r2SCAN+rVV10 gives BiInNb3 (No. 139) a unit cell volume (40 atoms) of 873.6 Å³.

r2SCAN+rVV10 gives Tl3BiO3 (P21/m) a volume of the unit cell of 294.1 Å³, a number of formula units Z of 2 and a volume per atom of 21.01 Å³.

r²SCAN gives Al2MgP4Sn (No. 7) a cell volume V of 361.8 Å³, a number of atoms in the cell of 16 and a volume per atom of 22.61 Å³.

r²SCAN gives AlAs3Ga2 (No. 8) a unit cell volume (24 atoms) of 547.2 Å³.

r²SCAN predicts that Mg7O10Zn3 (No. 47) has a unit cell volume of 188.4 Å³ and a number of formula units Z of 1.

r2SCAN+rVV10 gives AsCu2F (No. 63) a cell volume (16 atoms) of 215.5 Å³ and a volume per atom of 13.47 Å³.

GGA-PBEsol predicts that LuFeC2 (P4/nmm) has a cell volume V of 84.33 Å³ and a number of formula units Z of 2.

optPBE-vdW predicts that Heusler HfRu2Sn (No. 225) has a unit cell volume (Z = 4) of 269.3 Å³ and a volume per atom of 16.83 Å³.

r²SCAN predicts that AuBa2GePd6 (No. 12) has a cell volume V of 443.0 Å³, a number of formula units Z of 2 and a volume per atom of 22.15 Å³.

r²SCAN predicts that GePbPt5 (No. 123) has a unit cell volume (7 atoms) of 118.2 Å³.

optB86b-vdW predicts that Au2CaGaGe (No. 107) has a unit cell volume (10 atoms) of 205.8 Å³.

r2SCAN+rVV10 gives CsPt2Se3 (No. 166) a cell volume V (hexagonal axes) of 1004 Å³, a number of atoms in the cell of 36 and a volume per atom of 27.88 Å³.

r²SCAN predicts that Be2Rh2Zn (No. 127) has a unit-cell volume (10 atoms) of 110.5 Å³ and a volume per atom of 11.05 Å³.

r2SCAN+rVV10 predicts that NaPSr (No. 189) has a volume of the conventional unit cell of 225.5 Å³ and a number of formula units Z of 3.

GFN1-xTB (tight binding) gives Si5Ge3Sn2 (R3m) a unit-cell volume (hexagonal axes, 30 atoms) of 738.0 Å³.

PET-MAD-S 1.6 (machine-learned potential) gives Al2InN3 (No. 156) a cell volume of 72.46 Å³, a number of atoms in the cell of 6 and a volume per atom of 12.08 Å³.

revTPSS predicts that tetragonal lead(II) titanate has a unit cell volume of 61.86 Å³, a number of formula units Z of 1 and a volume per atom of 12.37 Å³.

r²SCAN gives NaO14S2V3 (No. 155) a unit cell volume (hexagonal axes, Z = 3) of 735.6 Å³ and a volume per atom of 12.26 Å³.

r²SCAN predicts that Ge3Sr (No. 139) has a cell volume of 728.6 Å³, a number of atoms in the cell of 32 and a volume per atom of 22.77 Å³.

AM05 predicts that CsRhS2 (No. 166) has a unit cell volume (hexagonal axes) of 260.3 Å³ and a number of atoms in the cell of 12.

GGA-PBEsol predicts that Co6Ge4Pt (No. 156) has a volume of the conventional unit cell (Z = 1) of 140.4 Å³.

PET-OMATPES (a learned potential that was trained on r2SCAN), at its own relaxed structure and not DFT's predicts that SeCl4 (selenium(IV) chloride) (No. 15) has a cell volume (80 atoms) of 2267 Å³.

r²SCAN predicts that Cu2GaLaZn (No. 119) has a cell volume (Z = 2) of 182.4 Å³.

r²SCAN gives Mg3O5Sr2 (No. 63) a conventional cell volume (Z = 8) of 1026 Å³ and a volume per atom of 12.83 Å³.